When BeZnSiGeAs4 [P1, #1] is calculated with GGA-PBEsol, the volume of the conventional unit cell is 492.8 Å³ and the number of formula units Z is 3. We ran GGA-PBEsol on SrRuSe3 [Pnma, #62] and found that its volume of the conventional unit cell is 428.5 Å³ and its number of formula units Z is 4. When Ni5Ta2S10 [P2/m, #10] is calculated with GGA-PBE, the volume of the conventional unit cell (17 atoms) is 358.2 Å³. We ran GGA-PBEsol on GeSi3C3Sn [Pm] and found that its volume of the conventional unit cell is 110.8 Å³ and its number of formula units Z is 1. We ran r²SCAN+U on BeCoAlO4 [Pnma, #62] and found that its volume of the conventional unit cell is 227.9 Å³ and its number of formula units Z is 4. When SrMgSbI [R-3m] is calculated with r²SCAN+rVV10, the volume of the conventional unit cell (hexagonal axes, 24 atoms) is 855.8 Å³ and the volume per atom is 35.66 Å³. When BaCaZr2O6 [Amm2] is calculated with GGA-PBEsol, the volume of the conventional unit cell (20 atoms) is 286.0 Å³ and the volume per atom is 14.30 Å³. When HfZr4N5 [C2/m, #12] is calculated with MACE-MPA-0 (machine-learned potential), the volume of the conventional unit cell is 242.5 Å³ and the number of formula units Z is 2. We ran r²SCAN+rVV10 on Nb3N2 [R-3c] and found that its volume of the conventional unit cell (hexagonal axes) is 370.8 Å³ and its number of formula units Z is 6. When Cs3LaY2S6 [Cm, #8] is calculated with r²SCAN, the volume of the conventional unit cell is 731.0 Å³, the number of formula units Z is 2 and the volume per atom is 30.46 Å³. When Ni7Pt [Fm-3m, #225] is calculated with EAM (force field), the volume of the conventional unit cell (Z = 4) is 355.0 Å³. When Ru2ZnB [Cmcm, #63] is calculated with r²SCAN, the volume of the conventional unit cell is 188.0 Å³ and the number of formula units Z is 4. When lithium calcium germanate [I-42m, #121] is calculated with rigid-ion Morse (force field), the volume of the conventional unit cell is 176.6 Å³ and the number of atoms in the cell is 16. When CaGaSiH [P3m1, #156] is calculated with r²SCAN, the volume of the conventional unit cell is 68.12 Å³ and the number of atoms in the cell is 4. When Rb3AgPb4 [Pmmn, #59] is calculated with r²SCAN, the volume of the conventional unit cell (Z = 2) is 670.1 Å³ and the volume per atom is 41.88 Å³. When β-germanium nitride [P6_3/m, #176] is calculated with GGA-PBEsol, the volume of the conventional unit cell (Z = 2) is 173.0 Å³. When zero-dimensional perovskite Cs4PbBr6 [R-3c] is calculated with PET-OMAD-S (machine-learned potential), the volume of the conventional unit cell (hexagonal axes) is 2738 Å³ and the number of atoms in the cell is 66. We ran GGA-PBEsol on BaPd2Te4 [P21/m] and found that its volume of the conventional unit cell is 419.6 Å³, its number of formula units Z is 2 and its volume per atom is 29.97 Å³. When Rb4AgH5 [R-3m, #166] is calculated with PET-MAD-S 1.6+D3(BJ) (machine-learned potential), the volume of the conventional unit cell (hexagonal axes) is 626.4 Å³ and the number of formula units Z is 3. When Mo3Pt [Pm-3m, #221] is calculated with EAM (force field), the volume of the conventional unit cell is 66.40 Å³ and the number of atoms in the cell is 4. When Al4PAs3 [I-42m] is calculated with GFN1-xTB (tight binding), the volume of the conventional unit cell is 344.8 Å³ and the number of formula units Z is 2. We ran LDA on LaBiO2Se [I4mm, #107] and found that its volume of the conventional unit cell (Z = 2) is 183.8 Å³. When AgGaNBr [R3m, #160] is calculated with GGA-PBEsol, the volume of the conventional unit cell (hexagonal axes) is 203.1 Å³ and the number of atoms in the cell is 12. When InAsS3Se [P1, #1] is calculated with r²SCAN, the volume of the conventional unit cell (6 atoms) is 164.2 Å³. We ran HISS on Zr3Sc3Ru2Au4 [I4/mmm] and found that its volume of the conventional unit cell is 448.6 Å³, its number of formula units Z is 2 and its volume per atom is 18.69 Å³. We ran r²SCAN on GdBiO3 [R-3, #148] and found that its volume of the conventional unit cell (hexagonal axes) is 476.7 Å³ and its number of formula units Z is 6. When CeRe4B4 [P42/n] is calculated with GGA-PBE, the volume of the conventional unit cell (Z = 2) is 235.6 Å³. When Ta5As4 [I4/m, #87] is calculated with r²SCAN+rVV10, the volume of the conventional unit cell (Z = 2) is 329.8 Å³. We ran r²SCAN on Ge4TeSe7 [P3m1, #156] and found that its volume of the conventional unit cell is 299.8 Å³ and its number of atoms in the cell is 12. We ran HSE12s on BaAu2ZnIn [F222, #22] and found that its volume of the conventional unit cell is 503.9 Å³ and its number of atoms in the cell is 20. We ran GFN1-xTB (tight binding) on SnSi2 [Cm, #8] and found that its volume of the conventional unit cell is 601.6 Å³ and its number of atoms in the cell is 24. We ran r²SCAN on Pu2Pt2Sn [P4/mbm] and found that its volume of the conventional unit cell is 227.0 Å³, its number of formula units Z is 2 and its volume per atom is 22.70 Å³.